DFT results

crystal  space group  functional  direct-transition absorption onset at α = 1 × 10⁴ cm⁻¹ [eV]  theoretical optical absorption onset relative to Eg [eV]  direct-transition absorption onset at α = 10 × 10⁴ cm⁻¹ [eV]  α_dir(589 nm) [per μm]  theoretical maximum power conversion efficiency of a 0.5 μm thick solar cell from direct absorption [%]
Mn2OCl2  Fddd, No. 70  r²SCAN+U shifted to the HSE06 gap  4.06  0.43  4.76  0.00  0.0
FeZr3F15  R-3c, No. 167  r²SCAN+U shifted to the HSE06 gap  5.86  0.35  5.99  0.00  0.0
KInVCl6  P-31c, No. 163  r²SCAN+U+rVV10 shifted to the HSE06 gap  3.15  0.18  3.28  0.00  2.2
RbAl(SO4)2  P-3m1, No. 164  r²SCAN shifted to the HSE06 gap  9.17  1.49  9.78  0.00  0.0
KLiGa2Br8  R-3, No. 148  r²SCAN+rVV10 shifted to the HSE06 gap  4.77  0.01  5.15  0.00  0.0
Na3Tl3FeBr8  C2/m, No. 12  r²SCAN+U+rVV10 shifted to the HSE06 gap  3.94  0.43  4.78  0.00  0.2
ordered Zr0.5Ti0.5O2  C2/m, No. 12  r²SCAN shifted to the HSE06 gap  5.02  0.28  5.11  0.00  0.0
C6H10Cl2N2O  P-1, No. 2  r²SCAN+rVV10 shifted to the HSE06 gap  4.62  0.03  4.68  0.00  0.0
cation-ordered orthorhombic ZnTiN2  -  r²SCAN shifted to the HSE06 gap  3.97  0.43  4.01  0.00  0.0
K3PuSi2O7  Cmcm, No. 63  r²SCAN shifted to the HSE06 gap  3.18  0.37  5.41  0.00  1.7
ScGaMoO6  P42nm, No. 102  r²SCAN shifted to the HSE06 gap  3.42  0.55  3.71  0.00  1.6
SrHfSi2O7  P21/c, No. 14  r²SCAN shifted to the HSE06 gap  7.29  0.44  7.61  0.00  0.0
Ca4CdO5  C2/m  r²SCAN shifted to the HSE06 gap  4.66  0.16  5.33  0.00  0.0
CsYO2  P63/mmc  r²SCAN shifted to the HSE06 gap  4.54  0.32  5.75  0.00  0.0
TlFeMo2O8  Pnma, No. 62  r²SCAN+U shifted to the HSE06 gap  3.73  0.04  4.08  0.00  0.5
Cs2PbI4  C2/m  r²SCAN+rVV10 shifted to the HSE06 gap  3.34  0.19  4.01  0.00  1.8
SrLa2Cu2O6  I4/mmm  r²SCAN shifted to the HSE06 gap  3.23  0.37  3.26  0.00  2.3
C13H14O2  P21, No. 4  r²SCAN+rVV10 shifted to the HSE06 gap  3.73  0.00  3.74  0.00  0.5
Ba2AtBr3  P-4m2, No. 115  r²SCAN shifted to the HSE06 gap + spin-orbit coupling  4.44  0.29  4.84  0.00  0.0
Rb2Cd2TeO6  C2/m, No. 12  r²SCAN shifted to the HSE06 gap  4.24  0.93  4.87  0.00  0.2
YGaO3  P63/mmc, No. 194  r²SCAN shifted to the HSE06 gap  4.81  0.43  5.70  0.00  0.0
SrZrO3  P4/mbm, No. 127  r²SCAN shifted to the HSE06 gap  5.25  0.43  5.71  0.00  0.0
C11H12ClN3S2  P-1, No. 2  r²SCAN+rVV10 shifted to the HSE06 gap  3.41  0.07  3.41  0.00  1.6
Ca2CrNb2O8  P-1, No. 2  r²SCAN+U shifted to the HSE06 gap  2.84  0.03  3.42  0.00  6.0